Calculated properties

ordered Mg$_{0.8}$Cd$_{0.2}$Se [I$\bar{4}$]
functional: r2SCAN meta-GGA
shear modulus G: 17 GPa
Young's modulus: 46 GPa

C$_{4}$H$_{13}$Cl$_{2}$N$_{5}$O$_{2}$ [C2/c]
functional: r2SCAN+rVV10
electron mass 5° off the ab-plane normal: 4.7 m_e
m$_{e}$*[010]: 9.8 m_e
electron mass 5° off the a-axis: 12 m_e

CsPdO6I [P312]
functional: HSE06+BSE
lowest optically allowed excitonic transition energy: 2.257 eV

Zr$_{3}$In$_{2}$OF$_{12}$ [R$\bar{3}$m]
functional: r2SCAN meta-GGA
energy above the convex hull: 0.0 meV/atom
atomization energy per atom: 5.51 eV per atom
volumetric mass density: 4.82 g/cc

La(CN2)F [P21/m]
functional: r2SCAN meta-GGA
mean atomic volume: 13.5 Å³ per atom

CuLi2IrH6 [P-3m1]
functional: SG4
elastic stiffness coefficient c$_{13}$: 0.59 GPa
elastic stiffness coefficient c$_{33}$: 230.2 GPa
elastic stiffness coefficient c$_{44}$: 1.57 GPa
ν$_{H}$: 0.316

cubic Si(110) on top of cubic ZnS(110)
functional: HSE06 hybrid DFT
valence band offset ΔE$_{v}$ (positive if lower in the substrate): 1.72 eV
experiment: the interface of Si with ZnS: valence band offset = 0.7 eV (in size, (111) face)

Au$_{4}$Ag$_{3}$Cu [I4/mmm]
functional: r2SCAN meta-GGA
bare conduction-electron plasma energy E$_{p}$: 8.47 eV
lowest of the three principal unscreened plasma energies: 8.09 eV
−ε′/ε″ (633 nm): 4.4
fraction of incident sunlight absorbed by an opaque specimen: 18 %
daylight transmission at 10 nm thickness: 56 %
hyperbolic bandwidth: 0.00 eV

cubic CdSe(110) on top of chalcopyrite CuAlTe$_{2}$(110)
functional: r2SCAN+rVV10 with dielectric-dependent hybrid r2SCAN band edges
remark: this method missed its lab check
conduction band offset ΔE$_{c}$ (positive if lower in the substrate): -1.63 eV

Y$_{6}$AsBi$_{5}$ [C2/m]
functional: TM
remark: doubtful: it includes the strain energy of another functional's geometry
heat of formation: -1.05 eV per atom

K4OBrI [I4mm, #107]
functional: SCAN+rVV10
heat of formation: -1.69 eV per atom

FeSe4O10 [Pnc2]
functional: r2SCAN+U
mean atoms-in-molecules (AIM) charge on Fe: 2.04 e
mean atoms-in-molecules (AIM) charge on Se: 2.16 e
mean atoms-in-molecules (AIM) charge on O: -1.07 e

Bi2Mo3O12 [P21/c], Mo vacancy, site 4e at 0.26 0.13 0.8
functional: r2SCAN with HSE06 band edges
double acceptor level (1-/2-) above E$_{v}$: 1.36 eV
double acceptor level (1-/2-) below E$_{c}$: 2.32 eV
transition level (2-/6-) above E$_{v}$: 2.54 eV
transition level (2-/6-) below E$_{c}$: 1.14 eV

cadmium chlorapatite (Cd$_{5}$P$_{3}$O$_{12}$Cl)
functional: r2SCAN meta-GGA
C$_{11}$: 135 GPa
C$_{12}$: 57.6 GPa
C$_{13}$: 88.0 GPa
C$_{33}$: 210 GPa
C$_{44}$: 29.0 GPa

PtMgAs [F$\bar{4}$3m]
functional: DFT (PBEsol)
heat of formation: -0.59 eV per atom

ScY$_{3}$O$_{6}$ [Cmc2$_{1}$]
functional: r2SCAN meta-GGA
B/G: 2.31
longitudinal elastic wave velocity (v$_{l}$): 6.81 km s⁻¹
shear wave velocity: 3.57 km s⁻¹
average sound velocity: 3.99 km s⁻¹
T$_{D}$: 499 K
minimum phonon thermal conductivity: 1.4 W/(m·K)

Sc$_{2}$Ca$_{2}$N$_{3}$ [R$\bar{3}$m]
functional: r2SCAN meta-GGA
heat of formation: -1.55 eV per atom

In$_{2}$B$_{2}$NSb$_{3}$ [P3m1]
functional: HSE06 hybrid DFT
mean density of states in a window of roughly ±0.2 eV centred on E$_{F}$: 0.124 states/eV per atom

Pd$_{2}$Mg$_{4}$Ca [P4$_{2}$/mnm]
functional: r2SCAN meta-GGA
lightness (L*): 89
color coordinate a*: -2
b*: 9
colour coordinate C* (CIELAB): 9

AgAl3(BO3)4 [R32]
functional: r2SCAN meta-GGA
bulk modulus K: 179 GPa

V$_{2}$Ta [Cmcm]
functional: DFT (PBEsol)
lowest ω$_{opt}$(Γ) (< 0 if imaginary): 99.04 1/cm

SnCd$_{2}$SiAs$_{4}$ [I$\bar{4}$]
functional: r2SCAN meta-GGA
mean atomic volume: 26.1 Å³ per atom

WTaB [Cmcm]
functional: r2SCAN meta-GGA
per-atom electron population of the occupied Ta(5d) states: 3.9
occupied Ta 5d band centre relative to E$_{F}$: -3.55 eV
per-atom electron population of the occupied W(5d) states: 4.9
occupied W 5d band centre relative to E$_{F}$: -2.99 eV
per-atom electron population of the occupied B(2p) states: 2.6
occupied B 2p band centre relative to E$_{F}$: -4.99 eV

TlK [P6$_{3}$/mmc], n-type conduction
functional: HSE06 + spin-orbit coupling
highest power factor normalised by the relaxation time at 300 K: 18 ×10¹⁰ W/(m K² s)
highest power factor normalised by the relaxation time at 600 K: 48 ×10¹⁰ W/(m K² s)
highest power factor normalised by the relaxation time at 900 K: 80 ×10¹⁰ W/(m K² s)